When ScHfZr4 in Immm is calculated with r2SCAN, the mean Bader charge (Sc) is 1.35 e, the mean Bader charge (Hf) is 0.22 e and the mean Bader charge (Zr) is -0.39 e.
When CaMg₂Al₂ in I4/mmm, #139 is calculated with r2SCAN, the volume is 24.1 Å³ per atom.
When a LaMg₃Rh(010) slab in P2₁/m, #11 (outermost layer LaMgRh, subsurface 2 Mg) is calculated with r2SCAN, the work function is 2.91 eV.
When InAl₂N₃ in Imm2, #44 (+3.6% equibiaxial strain in (001)) is calculated with PBEsol, the lowest optical phonon at the zone centre (negative if imaginary) is 175.1 cm⁻¹, the mean lattice thermal conductivity at 300 K is 65.19 W/(m K) and the mean lattice thermal conductivity at 300 K with a single isotope of each element is 65.44 W/(m K).
We ran r2SCAN+U on CuCm₂O₄ in I4/mmm, #139 and found that its sizes of spin moments (with spin-orbit coupling, Cu) is 0.49 μB and its sizes of spin moments (with spin-orbit coupling, Cm) is 6.14 μB.
When cubic vacancy-ordered double perovskite rubidium hexaiodotellurate is calculated with r2SCAN0, the formation energy is -0.90 eV per atom.
We ran PBEsol on HgN₂ in C2/m, #12 (remark: doubtful) and found that its lattice constant c is 7.837 Å.
When Y8C3OSe4 in R-3m is calculated with r2SCAN, the resistivity rise at 300 K is 0.40 % per K, the resistivity at 77 K is 3.9 μΩ cm, the resistivity of 8nm wire along best of three axes at 300 K is 61 μΩ cm, the current weighted mean free path at 300 K is 7.4 nm, the Drude lifetime at 300 K is 12 fs and the electronic thermal conductivity by Wiedemann Franz at 300 K is 21 W/(m K).
We ran r2SCAN on Zn₅O₄ in P1, #1 and found that its formation energy is -1.41 eV per atom.
When electron self-trapping in antifluorite dimagnesium carbide is calculated with r2SCAN (remark: no self-trapped carrier was found), the trapping energy is 0.00 eV.
We ran r2SCAN on Ba₂Ga₃Al₄Si in P4̄m2, #115 and found that its volume is 22.5 Å³ per atom.
We ran HSE06 on MgCd₂P₂ in P3̄m1, #164 and found that its calculated smallest direct gap is 1.241 eV.
When AgAuGa₂Te₄ in I4̄, #82 is calculated with r2SCAN + SOC (remark: The undoped crystal's own electrons and holes change the coefficient by 10 μV/K or more up to 10¹⁸ per cm³ at 300 K, up to 10¹⁹ at 600 K and up to 10¹⁹ at 900 K, and the second set's often at heavier doping and lower temperature too. Those values, of which some even have their sign reversed, hang on the gap, and on giving electrons and holes the same relaxation time. r2SCAN usually makes a gap too narrow. HSE06 gives these bands a gap of 0.58 eV), the undoped Seebeck coefficient with scattering by density of states (300 K) is -245 μV/K, the undoped Seebeck coefficient with scattering by density of states (600 K) is -123 μV/K and the undoped Seebeck coefficient with scattering by density of states (900 K) is -86 μV/K.
When Ag₄ZnGa in Pmm2, #25 is calculated with r2SCAN, the interband ε2 (0.5 eV) is 78, the interband ε2 (0.75 eV) is 46, the interband ε2 (1 eV) is 26, the interband ε2 (1.25 eV) is 22, the interband ε2 (1.5 eV) is 21 and the interband ε2 (2 eV) is 14.
When TiCoAs in Pnma, #62 is calculated with r2SCAN + SOC (remark: The undoped crystal's own electrons and holes change the coefficient by 10 μV/K or more up to 10²¹ per cm³ at 300 K, up to 10²¹ at 600 K and up to 10²¹ at 900 K, and the second set's often at heavier doping and lower temperature too. Those values, of which some even have their sign reversed, hang on the overlap, and on giving electrons and holes the same relaxation time. r2SCAN can close a real gap. HSE06 gives these bands no gap), the undoped conductivity over relaxation time (a, 300 K) is 14 ×10¹⁸ per Ω m s, the undoped conductivity over relaxation time (a, 600 K) is 16 ×10¹⁸ per Ω m s, the undoped conductivity over relaxation time (a, 900 K) is 20 ×10¹⁸ per Ω m s, the undoped conductivity over relaxation time (b, 300 K) is 22 ×10¹⁸ per Ω m s, the undoped conductivity over relaxation time (b, 600 K) is 33 ×10¹⁸ per Ω m s and the undoped conductivity over relaxation time (b, 900 K) is 43 ×10¹⁸ per Ω m s.
When an Ag₃InGa₂Se₆(110) slab in I4̄, #82 is calculated with r2SCAN+rVV10, the surface energy is 0.47 J/m².